Calculated properties

Q: What does DFT (r2SCAN) give for In5S7 (C2/m, #12)?
A: The conventional cell volume is 548.6 Å³ and the number of formula units Z is 2.

Task: estimate the r²SCAN+D3 result for Ag5SbS4 (Cmc21).
Answer: conventional cell volume (Z = 4) 819.2 Å³

Task: estimate the r²SCANh result for Er (P63/mmc).
Answer: conventional cell volume (2 atoms) 62.94 Å³

Task: estimate the DFT (r2SCAN) result for CuAsTe (P2_13, #198).
Answer: conventional cell volume 248.8 Å³ and number of formula units Z 4

Task: estimate the GFN1-xTB (tight binding) result for ordered Sn0.5Ge0.5 (P6_3mc, #186).
Answer: conventional cell volume (4 atoms) 113.1 Å³

Q: What does OFR2 give for NbVSi (P4/nmm)?
A: The conventional cell volume is 86.97 Å³ and the number of atoms in the cell is 6.

Q: What does HISS+SOC give for NiSrS2O (Cmcm, #63) (remark: doubtful: it relaxed to a cell whose proportions differ from the given one's by over 8%)?
A: The conventional cell volume (Z = 4) is 355.2 Å³.

Q: What does BEEF-vdW give for Al3Cd2Sr (P6/mmm, #191)?
A: The conventional cell volume (Z = 1) is 139.8 Å³.

Q: What does MS0 give for BaAs2 (P2_1/m, #11)?
A: The conventional cell volume (Z = 2) is 176.8 Å³.

Task: estimate the HSE06+D3 result for Cs2Te (Pnma, #62).
Answer: conventional cell volume 550.1 Å³ and number of atoms in the cell 12

Task: estimate the rVV10 result for Sn3GeO4 (Cm).
Answer: conventional cell volume 285.8 Å³ and number of formula units Z 2

Task: estimate the r²SCAN+rVV10 result for ordered Cs0.2K0.8Cl (P4/nmm, #129).
Answer: conventional cell volume 656.2 Å³, number of atoms in the cell 20 and volume per atom 32.81 Å³